Simulation summary

tetragonal Nd₅Sb₄Te [I4/m, #87] | r2SCAN+rVV10 (remark: 4f moments left out) | total magnetic moment: 0.00 μB per formula unit
rhombohedral NaPb [R3̄m, #166] | r2SCAN | total magnetic moment: 0.00 μB per formula unit
trigonal FeCoNi [P3m1, #156] | r2SCAN (remark: another spin order may be lower) | total magnetic moment per formula unit: 5.29 μB
orthorhombic Rb₂AuP [Cmcm, #63] | r2SCAN+rVV10 | total magnetic moment: 0.00 μB per formula unit
monoclinic Ba₂MnO₃ [C2/c, #15] | r2SCAN+U | net moment: 0.00 μB per formula unit
rhombohedral BiIrO₃ [R3̄, #148] | r2SCAN+rVV10 | net moment: 0.00 μB/formula unit
rhombohedral FePd₂Au [R3̄m, #166] | LDA (remark: another spin order may be lower) | net moment: 3.52 μB per formula unit
trigonal CaAuAlF₁₀ [P3, #143] | r2SCAN+rVV10 | magnetic moment per formula unit: 0.00 μB
rhombohedral Rb₂Fe₂O₃F₂ [R32, #155] | PBE | net moment per formula unit: 0.00 μB
enargite-type Cu₃SbS₄ | HSE06+D3 | total magnetic moment: 0.00 μB per formula unit
wurtzite-derived Mg₂SbN₃ | r2SCAN+rVV10 | magnetic moment: 0.00 μB/formula unit
orthorhombic WO₂Cl₂ [Pmc2₁, #26] | r2SCAN+rVV10 | net moment per formula unit: 0.00 μB